crystal & symmetry & functional & result \\
\hline
Sc₅Rh₂ & C2/c & r2SCAN meta-GGA & E_hull 19 meV/atom; cohesive energy (E_coh) 5.05 eV per atom; DOS(E_F) 1.02 per eV per atom; Sommerfeld parameter γ from the bare DOS at E_F 16.80 mJ/(mol K²); density ρ 4.84 g cm⁻³ \\
La₂Ir₃PtSi₄ & P4̄m2 & r2SCAN meta-GGA & E_hull 64 meV/atom; cohesive energy (E_coh) 6.45 eV per atom; DOS(E_F) 0.48 per eV per atom; Sommerfeld parameter γ from the bare DOS at E_F 11.3 mJ/(mol K²); density ρ 10.87 g cm⁻³; SOC-corrected formation energy -1.084 eV per atom \\